Calculated properties

Q: What does GFN1-xTB (tight binding) give for Al3As2GaP2 in #6?
A: The unit cell volume is 174.7 Å³ and the number of formula units Z is 1.

Q: What does rev-vdW-DF2 give for Pt2TaTe6 in #12?
A: The cell volume is 479.9 Å³, the number of formula units Z is 2 and the volume per atom is 26.66 Å³.

Q: What does SCAN give for GaGeNb6 in #200?
A: The unit cell volume (Z = 1) is 137.8 Å³ and the volume per atom is 17.23 Å³.

Q: What does r²SCAN+rVV10 give for AuF2Na in #166?
A: The conventional cell volume (hexagonal axes) is 173.5 Å³ and the number of atoms in the cell is 12.

Q: What does r²SCAN+rVV10 give for EuPdHg2 in Cmcm?
A: The volume of the unit cell (Z = 4) is 360.0 Å³ and the volume per atom is 22.50 Å³.

Q: What does BEEF-vdW give for C17H15NO4 in P1 (remark: doubtful: the cell isn't fully relaxed)?
A: The unit cell volume (37 atoms) is 384.6 Å³.

Q: What does r²SCAN give for Ag2MnS4Tl in #121?
A: The volume of the conventional unit cell is 372.0 Å³ and the number of atoms in the cell is 16.

Q: What does r²SCAN give for LiNbSe2 in #157?
A: The conventional cell volume (12 atoms) is 228.1 Å³.

Task: estimate the HSE result for B2LiLuO6Rb2 in #164.
Answer: unit cell volume 158.2 Å³, number of formula units Z 1 and volume per atom 13.18 Å³

Task: estimate the PET-MAD-S 1.6+D3(BJ) (machine-learned potential) result for AlInSb2 in #160.
Answer: unit cell volume (hexagonal axes) 379.4 Å³, number of formula units Z 3 and volume per atom 31.62 Å³

Task: estimate the GGA-PBE result for hcp lanthanum metal.
Answer: unit cell volume 75.31 Å³ and number of atoms in the cell 2

Q: What does DFT-LDA give for CsRbMg2Cl6 in Fm-3m?
A: The cell volume V is 950.7 Å³ and the number of formula units Z is 4.

Q: What does r²SCAN+rVV10 give for Cd2F2O4W in #42?
A: The cell volume V (Z = 4) is 489.2 Å³.

Task: estimate the r²SCAN result for Ga11O48Ti2V11 in #1.
Answer: volume of the unit cell (72 atoms) 705.6 Å³

Q: What does r²SCAN give for Heusler Ru2SnTi in #225?
A: The cell volume V (16 atoms) is 245.4 Å³.

Q: What does r²SCAN give for As6Ca3HfSc2 in #12?
A: The unit cell volume (Z = 2) is 555.6 Å³.

Task: estimate the MACE-MPA-0 (machine-learned potential) result for Hf3NbO8 in #21.
Answer: unit-cell volume 337.1 Å³ and number of formula units Z 2

Task: estimate the r²SCAN+rVV10 result for Mo2N3Sr in #160.
Answer: unit cell volume (hexagonal axes) 206.6 Å³ and number of formula units Z 3

Task: estimate the r²SCAN result for GeNb6Pt in #200.
Answer: cell volume 137.5 Å³, number of formula units Z 1 and volume per atom 17.19 Å³

Task: estimate the GGA-PBE result for Ta3PdH3 in P4/mmm.
Answer: unit-cell volume (7 atoms) 75.18 Å³

Task: estimate the GGA-PBEsol result for GeSSeSn in #38.
Answer: unit cell volume 552.0 Å³ and number of atoms in the cell 24

Task: estimate the PET-OMat-S (machine-learned potential) result for CdMg3O6W in #160.
Answer: volume of the conventional unit cell (hexagonal axes) 439.7 Å³ and number of atoms in the cell 33

Q: What does PET-OMat-S (machine-learned potential) give for Co3Cu2La in #191?
A: The unit-cell volume is 89.44 Å³ and the number of formula units Z is 1.

Q: What does GGA-PBE give for BaF4Tl2 in #139?
A: The unit-cell volume (Z = 2) is 343.6 Å³ and the volume per atom is 24.54 Å³.

Q: What does r²SCAN+rVV10 give for Sn3Y5 in #193?
A: The cell volume V is 452.8 Å³ and the number of atoms in the cell is 16.

Q: What does GGA-PBE give for Be(HF2)F in I212121?
A: The volume of the conventional unit cell (20 atoms) is 293.2 Å³.

Task: estimate the r²SCAN result for Y2PdPtAu2Ag2 in C222.
Answer: volume of the conventional unit cell 299.6 Å³ and number of atoms in the cell 16

Q: What does GGA-PBEsol give for WMo2 in P4/nmm?
A: The cell volume V is 92.66 Å³ and the number of formula units Z is 2.

Q: What does HSE give for CdHgTe4Zn2 in #82?
A: The conventional cell volume is 511.5 Å³ and the number of atoms in the cell is 16.

Q: What does GGA-PBEsol give for AlBaCu2 in #12?
A: The volume of the unit cell is 177.3 Å³ and the number of formula units Z is 2.

Task: estimate the HSE result for TiMnRu2 in P4/mmm.
Answer: conventional cell volume 55.88 Å³ and number of formula units Z 1

Task: estimate the PBEsol+U result for HfO8Ti3 in #65.
Answer: conventional cell volume 265.6 Å³, number of formula units Z 2 and volume per atom 11.07 Å³